Calculated properties

Ca2MgN in R-3m was studied in DFT (LDA), where its unit cell volume (hexagonal axes) equals 268.2 Å³ and its number of formula units Z equals 3.

Within DFT-PBEsol, As3Ga2In2P in Pm is found to have a unit cell volume (8 atoms) of 196.5 Å³.

Within DFT-PBEsol, AgCuGe2Sr in I-4m2 is found to have a unit cell volume (10 atoms) of 194.8 Å³ and a volume per atom of 19.48 Å³.

Within DFT (LDA), I8MgZn3 in P-3m1 is found to have a unit cell volume of 350.3 Å³ and a number of formula units Z of 1.

Within PET-OMat-S (machine-learned potential), AsCaH in P21/m is found to have a unit cell volume of 115.4 Å³ and a number of atoms in the cell of 6.

Mo2CoRh5 in Amm2 was studied in MACE-MPA-0 (machine-learned potential), where its unit cell volume equals 223.0 Å³, its number of formula units Z equals 2 and its volume per atom equals 13.94 Å³.

Within DFT-PBEsol, CaMgAu2In2 in P-3m1 is found to have a unit cell volume of 130.0 Å³, a number of atoms in the cell of 6 and a volume per atom of 21.67 Å³.

Within DFT-PBE, Nb2O8TiV in C222 is found to have a unit cell volume of 300.5 Å³, a number of formula units Z of 2 and a volume per atom of 12.52 Å³.

Au3Bi2Ge in I4/mmm was studied in SevenNet-0 (machine-learned potential) (remark: doubtful: it relaxed to a cell whose proportions differ from the given one's by over 8%), where its unit cell volume equals 290.0 Å³ and its number of formula units Z equals 2.

Within HSE06+D3, Al2MgS4 in P-3m1 is found to have a unit cell volume (7 atoms) of 138.2 Å³.

Within DFT-PBEsol, O5Pb2W in Cc is found to have a unit cell volume (Z = 4) of 472.3 Å³.

Within PET-MAD-S 1.6 (machine-learned potential), TiV in R-3m is found to have a unit cell volume (hexagonal axes, Z = 3) of 92.79 Å³.